First-principles data

RuZnO4 in P2/c, evaluated at temperature T = 300 K
functional: r²SCAN
frequency below which heat is carried in 100 nm grains (50%): 93 cm-1
frequency below which heat is carried in 100 nm grains (90%): 276 cm-1

α-MgCl2 in R-3m, evaluated at temperature T = 600 K
functional: r2SCAN+rVV10
frequency below which heat is carried in 100 nm grains (50%): 93 cm-1
frequency below which heat is carried in 100 nm grains (90%): 183 cm-1

Au2CdF8 in P4/mcc, evaluated at temperature T = 300 K
functional: r²SCAN
frequency below which heat is carried in 100 nm grains (50%): 40 cm-1
frequency below which heat is carried in 100 nm grains (90%): 139 cm-1

NdKSiS4 in P2_1, evaluated at temperature T = 300 K
functional: r2SCAN+rVV10
frequency below which heat is carried in 100 nm grains (50%): 40 cm-1
frequency below which heat is carried in 100 nm grains (90%): 183 cm-1

AgCrTiS4 in I212121, at 300 K
functional: r²SCAN
frequency below which heat is carried in 100 nm grains (50%): 50 cm-1
frequency below which heat is carried in 100 nm grains (90%): 169 cm-1

CuGeON in Pmc2_1, evaluated at temperature T = 300 K
functional: r²SCAN
frequency below which heat is carried in 100 nm grains (50%): 98 cm-1
frequency below which heat is carried in 100 nm grains (90%): 251 cm-1

Mn3Sr4O8Cl2 in I4/mmm, evaluated at temperature T = 600 K
functional: r2SCAN+U+rVV10
frequency below which heat is carried in 100 nm grains (50%): 99 cm-1
frequency below which heat is carried in 100 nm grains (90%): 338 cm-1

podlesnoite (BaCa2C2O6F2), evaluated at temperature T = 600 K
functional: r²SCAN
frequency below which heat is carried in 100 nm grains (50%): 63 cm-1
frequency below which heat is carried in 100 nm grains (90%): 380 cm-1

Ba(SCN)Cl in P21/m, at 300 K
functional: r²SCAN
frequency below which heat is carried in 100 nm grains (50%): 44 cm-1

CrSc2TeO8 in Cmmm, evaluated at temperature T = 600 K
functional: r²SCAN
frequency below which heat is carried in 100 nm grains (50%): 117 cm-1
frequency below which heat is carried in 100 nm grains (90%): 330 cm-1

NiMgO2 in R-3m, evaluated at temperature T = 300 K
functional: r2SCAN+U
frequency below which heat is carried in 100 nm grains (50%): 182 cm-1
frequency below which heat is carried in 100 nm grains (90%): 387 cm-1

V4Ag2SrO12 in P4/nbm, evaluated at temperature T = 300 K
functional: r²SCAN
frequency below which heat is carried in 100 nm grains (50%): 52 cm-1
frequency below which heat is carried in 100 nm grains (90%): 250 cm-1